Calculated properties

Gd0.875Y0.125VO3 (space group Pnma), random alloy by HSE06 => calculated energy band gap 2.35 eV
monoclinic HfS4Se (space group P2/m, monoclinic) by HSE06+D3 => calculated energy band gap 1.47 eV
Ta2NiTe6 (space group C2/m) by r2SCAN+rVV10 => nearest-neighbour Ni–Te distance 2.50 Å, nearest-neighbour Ta–Te distance 2.79 Å
triclinic Cu4Ni7Zn (space group P-1, triclinic) by r2SCAN + SOC => spin part of the magnetisation 0.29 T
monoclinic N3Na4Ru (space group Cc, monoclinic) by HSE06 => calculated Eg^dir 1.81 eV
tetragonal ordered MgSi0.5Ge0.5As2 (space group I-4, tetragonal) by GLLB-SC => calculated energy band gap 1.98 eV
cubic Co6GeW (space group Fm-3m, cubic), u: 7.9, j: 0.93, double counting: fixed, bands: r2scan, kelvin: 600 by r2SCAN+DMFT at 600 K with U = 7.9 eV, J = 0.93 eV and a fixed double counting => proportion of states on the magnetic ions at the poorer edge of the DMFT band gap, defined as 0 if the gap is absent or set by a broad band 0.00 %
Rh12Ir3Cu (space group P4/mmm) by r2SCAN => imaginary dielectric function ε2 (interband only) at 3 eV 16, imaginary dielectric function ε2 (interband only) at 5 eV 4.2
trigonal Ba3CoO9Sn2 (space group P-3m1, trigonal) by HSE06 => calculated energy band gap 1.58 eV
trigonal C7H8MnO7 (space group P3221, trigonal) by r2SCAN+rVV10 => convex hull distance ΔE_hull 163 meV atom⁻¹, E_coh per atom 4.96 eV atom⁻¹, calculated density 1.71 g/cm^3
monoclinic AsBa4FSe2 (space group P2/m, monoclinic) by PBEsol (remark: doubtful) => orientationally averaged electronic relative permittivity εr,∞ 6.860, direction-averaged n(0) 2.619
monoclinic Mg2O8SnTa2 (space group C2/c, monoclinic) by r2SCAN => energy spacing of the two uppermost valence bands 0.18 eV